DFT results

DFT-r2SCAN run on tetragonal aluminium phosphate (AlPO₄) (#82) finished: unit-cell volume (12 atoms) = 185.2 Å³, volume per atom = 15.44 Å³
SOGGA run on In2Ga3P4Sb (R3m) finished: unit-cell volume (hexagonal axes) = 707.6 Å³, number of formula units Z = 3
r²SCAN+D3(BJ)-ATM run on tetragonal Hf₂Pt₂GaBi (#122) finished: unit-cell volume = 500.8 Å³, number of atoms in the cell = 24
HSE06+D3 run on orthorhombic SiPSe (#52) finished: unit-cell volume (Z = 8) = 518.4 Å³, volume per atom = 21.60 Å³
r²SCAN+rVV10 run on TlTa2Te4 (R-3m) finished: unit-cell volume (hexagonal axes) = 605.0 Å³, number of atoms in the cell = 21, volume per atom = 28.81 Å³
DFT-PBEsol run on orthorhombic Nb₆TaMo₄Ti (#71) finished: unit-cell volume = 397.5 Å³, number of formula units Z = 2
DFT-r2SCAN run on tetragonal ScTiPt₂ (#139) finished: unit-cell volume (Z = 4) = 266.7 Å³
DFT-PBEsol run on orthorhombic TaVNbCN₂ (#38) finished: unit-cell volume (24 atoms) = 255.8 Å³, volume per atom = 10.66 Å³
rev-vdW-DF2 run on BiCdO2Cl (P21/m) finished: unit-cell volume (10 atoms) = 191.5 Å³
SG4 run on tetragonal silver tetrachloroaluminate (AgAlCl₄) (#82) finished: unit-cell volume = 373.7 Å³, number of atoms in the cell = 12, volume per atom = 31.14 Å³
SevenNet-0+D3(BJ) (machine-learned potential) run on CsPdO6Br (P312) finished: unit-cell volume = 156.0 Å³, number of atoms in the cell = 9
DFT-r2SCAN run on Cs2Pd(CO3)2 (C2/m) finished: unit-cell volume = 390.1 Å³, number of formula units Z = 2, volume per atom = 17.73 Å³